Simulation summary

We ran DFT-PBEsol on a thin (100)-oriented layer of Cu1 Ni1 O2 (≈7-Å-thick layer with the outermost Cu substituted by Ag, indices in the ordered crystal's lattice basis) (remark: doubtful) and found that its spin polarisation near the Fermi level is -54.62 %.
We ran r²SCAN+rVV10 shifted to the HSE06 gap on La2PbAt2 (P-3m1) and found that its refractive index at 589 nm (across c) is 2.17 and its refractive index at 589 nm (along c) is 3.22.
We ran r²SCAN+rVV10 with HSE06 band edges on P42/nmc HfO2(100) on Imma Zn2SnO4(100) [spinel (110)] and found that its valence offset (film less substrate) is -0.861 eV and its conduction offset (film less substrate) is 2.63 eV.
We ran DFT-HSE06 on Cs2 F4 O2 Ru1 (C2/m) and found that its theoretical least direct gap is 3.10 eV and its theoretical band gap with spin-orbit coupling is 3.10 eV.
We ran DFT-r2SCAN on the (102) surface of SrCoSiH (P4/nmm) (no spin) and found that its work function is 3.51 eV.
We ran r²SCAN+rVV10 on Cl4 F2 Rb2 Re1 (C2/m) and found that its sizes of spin moments (with spin-orbit coupling, Re) is 1.34 μB.
We ran LDA (VWN) on Ti2TaMo2 (R-3m) and found that its density of states within about 0.2 eV of the Fermi level is 1.180 states/eV per atom.
We ran DFT-r2SCAN on Ag8Ga2Sn (Imm2) and found that its reflectance (450 nm) is 68 %, its reflectance (550 nm) is 56 %, its reflectance (633 nm) is 67 % and its reflectance (650 nm) is 71 %.
When Au2 In1 Te3 (Cc) is calculated with r²SCAN+rVV10, the elastic constant (C46) is -4.8 GPa.
We ran r²SCAN+rVV10 on Mo(110) on a cubic CdSe(110) substrate, fit 3 and found that its shortest distance across is 2.51 Å and its interface dipole is 0.422 eV.
When C20H10F2N2O2 (P-1) is calculated with r²SCAN+rVV10, the field gradient Vzz (O) is 17.9 ×10²¹ V/m², the field gradient's asymmetry (O) is 0.80, the quadrupole coupling size (O) is 11.1 MHz, the highest NQR line (O) is 3.03 MHz, the field gradient Vzz (N) is -7.83 ×10²¹ V/m² and the field gradient's asymmetry (N) is 0.17.
When Au1 Na3 S2 (R32) (lattice parameters set to Ag3AuS2 values) is calculated with DFT (LDA), the hole mass (harmonic mean over directions) is 1.177 m_e.
We ran r²SCAN+rVV10 on Ca1 Se4 Sr3 (P4/mmm) and found that its formation energy is -2.36 eV/atom.
Experimentally, ZnTe (F-43m) has a cohesive energy of 2.25 eV per atom (298 K). Experimentally, ZnTe (zincblende, F-43m) has a density of 5.636 g/cm³. We ran r²SCAN+rVV10 on wurtzite ZnTe (P63mc) and found that its density is 5.68 g/cm³, its energy above competing phases is 6 meV/atom and its cohesive energy is 2.60 eV/atom.
We ran DFT-r2SCAN on Nb7 O21 Sr6 (R-3) and found that its electrons per atom (filled shells, Nb 4d) is 2.8, its band centre from the Fermi level (filled shells, Nb 4d) is -5.87 eV, its electrons per atom (filled shells, O 2p) is 5.0 and its band centre from the Fermi level (filled shells, O 2p) is -5.78 eV.
We ran DFT-PBEsol on B1 Cd2 (P-3m1) and found that its density of states within about 0.2 eV of the Fermi level is 0.318 states/eV per atom.